Simulation summary

Zn2Hg2CdTe5 [R3m] by SevenNet-l3i5 (machine-learned potential) → B0 36 GPa
Pu2LiNa3Se6 [C2/m] by HSE06 hybrid DFT → theoretical energy band gap 1.1 eV
Ti2ScSb [Cmcm] by r2SCAN meta-GGA → heat of formation -0.6 eV atom⁻¹
FrSbS2 [C2/c] by r²SCAN+rVV10 shifted to the HSE06 gap → static refractive index n(0) 2.23, electronic part of the relative permittivity (εel) 4.97, 589 nm refractive index 2.39, long-wavelength birefringence 0.499, birefringence (λ = 589 nm) 0.677, direct absorption onset at α = 1 μm⁻¹ 2.80 eV